| crystal | symmetry | theory | vibrational free energy (50 K) [meV/atom] | vibrational free energy (100 K) [meV/atom] | vibrational free energy (200 K) [meV/atom] | vibrational free energy (298 K) [meV/atom] | vibrational free energy (600 K) [meV/atom] | vibrational free energy (1000 K) [meV/atom] |
|---|---|---|---|---|---|---|---|---|
| TlCu(SeO4)(OH) | P21/m | r²SCAN+rVV10 | 90 | 86 | 72 | 50 | -51 | -237 |
| antiperovskite tetramanganese nitride | Pm-3m | r2SCAN | 48 | 46 | 33 | 11 | -96 | -296 |
| Li3FeN2 | Ibam | r2SCAN | 76 | 76 | 71 | 60 | -9 | -154 |
| BaPtF | R-3m | r2SCAN | 24 | 19 | -5 | -41 | -193 | -455 |
| TaSe2 | P-6m2 | r²SCAN+rVV10 | 30 | 26 | 7 | -24 | -160 | -399 |
| SrEr2O4 | Pnma | r2SCAN | 52 | 50 | 38 | 18 | -84 | -276 |
| FeInF6 | R-3 | r²SCAN+U | 52 | 49 | 37 | 16 | -88 | -283 |
| ytterbium thioaluminate (YbAl2S4) | Cccm | r2SCAN | 46 | 42 | 27 | 3 | -112 | -322 |
| DyCo2Si2 | I4/mmm | r2SCAN | 48 | 46 | 34 | 13 | -90 | -285 |
| MgFe6Ge6 | P6/mmm | r2SCAN | 35 | 32 | 17 | -9 | -131 | -352 |
| scandium(III) telluride (Sc2Te3) | P-31c | r²SCAN+rVV10 | 24 | 19 | -5 | -40 | -192 | -453 |
| La4Al2O9 | P21/c | r2SCAN | 63 | 61 | 50 | 32 | -62 | -241 |